Simulation summary

formula; symmetry; method; result
BiCa3P; No. 62; r2SCAN+rVV10; "u_rms(P) along a at 298 K 0.094 Å; u_rms(P) along b at 298 K 0.099 Å; rms vibrational amplitude of phosphorus in the c direction at 298 K 0.100 Å"
NbLaCa2O6; No. 146; r2SCAN; "rms vibrational amplitude of calcium in the c direction at 298 K 0.093 Å; r.m.s. amplitude of thermal vibration of Ca transverse to the c-axis at T = 298 K 0.083 Å; rms vibrational amplitude of lanthanum in the c direction at 298 K 0.091 Å; r.m.s. amplitude of thermal vibration of La transverse to the c-axis at T = 298 K 0.083 Å; rms vibrational amplitude of niobium in the c direction at 298 K 0.074 Å; r.m.s. amplitude of thermal vibration of Nb transverse to the c-axis at T = 298 K 0.065 Å"
orthorhombic TiGd2O5; -; r2SCAN; "u_rms(Gd) along a at 298 K 0.068 Å; u_rms(Gd) along b at 298 K 0.061 Å; rms vibrational amplitude of gadolinium in the c direction at 298 K 0.067 Å; u_rms(Ti) along a at 298 K 0.060 Å; u_rms(Ti) along b at 298 K 0.063 Å; rms vibrational amplitude of titanium in the c direction at 298 K 0.061 Å"
SrGe4O9; P321; r2SCAN; "rms vibrational amplitude of strontium in the c direction at 298 K 0.147 Å; r.m.s. amplitude of thermal vibration of Sr transverse to the c-axis at T = 298 K 0.107 Å; rms vibrational amplitude of germanium in the c direction at 298 K 0.068 Å; r.m.s. amplitude of thermal vibration of Ge transverse to the c-axis at T = 298 K 0.073 Å; rms vibrational amplitude of oxygen in the c direction at 298 K 0.094 Å; r.m.s. amplitude of thermal vibration of O transverse to the c-axis at T = 298 K 0.091 Å"